{"compound": "Ba2PtCuZn6", "space_group": "R-3m", "system": "(10-10) surface, 7.6 Å film", "method": "GGA-PBEsol", "vacuum work function [eV]": 3.1}
{"compound": "TaW", "space_group": "Cm", "system": "(100) surface, ending in 2 Ta over 2 W", "method": "r²SCAN", "vacuum work function [eV]": 4.1}
{"compound": "In5NiPd4 (110)", "space_group": "P4/mmm", "system": "6.8 Å film", "method": "HSE", "vacuum work function [eV]": 4.4}
{"compound": "Sc2Ge3", "space_group": "Immm", "system": "(101) surface, ending in Sc over 2 Ge", "method": "r²SCAN", "vacuum work function [eV]": 3.4}
{"compound": "Th2PO2", "space_group": "P-3m1", "system": "(01-12) surface", "method": "r²SCAN", "vacuum work function [eV]": 1.7}
{"compound": "RhScGe (001)", "space_group": "Pnma", "system": "top layer Sc, then Ge", "method": "r²SCAN", "vacuum work function [eV]": 3.0}
{"compound": "Tc2Ge (112)", "space_group": "I4/mmm", "method": "r²SCAN", "vacuum work function [eV]": 4.5}
{"compound": "Rh2GeSb (011)", "space_group": "Pmc21", "system": "top layer Ge, then Rh2Ge", "method": "r²SCAN", "vacuum work function [eV]": 4.8}
{"compound": "GaCu5Pd2 (112)", "space_group": "P4/mmm", "method": "r²SCAN", "vacuum work function [eV]": 4.8}
{"compound": "AcNi2As2", "space_group": "Pnma", "system": "(010) surface, no spin", "method": "GGA-PBEsol", "vacuum work function [eV]": 3.9}
{"compound": "ScSmS2 (10-14)", "space_group": "R-3m", "method": "r²SCAN", "vacuum work function [eV]": 2.5}
{"compound": "Cr5Si3", "space_group": "I4/mcm", "system": "(100) surface, no spin", "method": "GGA-PBEsol", "vacuum work function [eV]": 4.3}